DFT results

orthorhombic Hf$_{2}$O$_{3}$Se (Pnma) / r²SCAN+rVV10 / D$_{calc}$ 9.48 g/cc / decomposition energy (negative if stable) 73 meV per atom / cohesive energy of the solid 7.32 eV atom⁻¹
a-Fe$_{56}$Hf$_{9}$Zr$_{9}$B$_{26}$ (at.%) / r2SCAN (remark: a learned potential made the glass) / material density 8.138 g/cc / formation energy per atom -0.092 eV atom⁻¹
melt-quenched amorphous Al$_{0.53}$Y$_{0.47}$O$_{0.83}$N$_{0.45}$ / r²SCAN+rVV10 (remark: a learned potential made the glass) / material density 4.18 g/cc
amorphous Al72B28 oxide / r²SCAN+rVV10 (remark: a learned potential made the glass) / material density 2.866 g/cc / tensile modulus 133.627 GPa / average cation coordination number 4.242 / mean nearest-neighbour bond distance 1.724 Å / formation energy per atom -3.021 eV atom⁻¹
orthorhombic Ba$_{4}$Ni (Fdd2) / r2SCAN / D$_{calc}$ 3.86 g/cc
tetragonal KMn$_{2}$N$_{2}$ (I4/mmm) / r2SCAN / D$_{calc}$ 3.88 g/cc / decomposition energy (negative if stable) 32 meV per atom / cohesive energy of the solid 3.81 eV atom⁻¹ / DOS(E$_{F}$) 0.82 per eV per atom
tetragonal Ti$_{4}$O$_{5}$ (I4/m) / r2SCAN / D$_{calc}$ 5.00 g/cc / decomposition energy (negative if stable) 56 meV per atom / cohesive energy of the solid 6.61 eV atom⁻¹ / DOS(E$_{F}$) 0.39 per eV per atom
monoclinic Sc$_{3}$MgN (Pm) / r2SCAN / D$_{calc}$ 3.01 g/cc
Sc2HfH6 (P-3m1) / r²SCAN+D4 / D$_{calc}$ 5.80 g/cc / decomposition energy (negative if stable) 6 meV per atom / DOS(E$_{F}$) 0.18 per eV per atom
cubic Pd$_{2}$ZnSi (Fm-3m) / r2SCAN / D$_{calc}$ 9.23 g/cc / decomposition energy (negative if stable) 96 meV per atom / cohesive energy of the solid 4.03 eV atom⁻¹ / DOS(E$_{F}$) 0.38 per eV per atom
melt-quenched amorphous (PbO)$_{0.48}$(TeO$_{2}$)$_{0.52}$ / r²SCAN+rVV10 (remark: a learned potential made the glass) / material density 6.67 g/cc
orthorhombic SrLaAgSeS$_{2}$ (Cmcm) / r²SCAN+rVV10 (remark: elastically unstable) / D$_{calc}$ 5.10 g/cc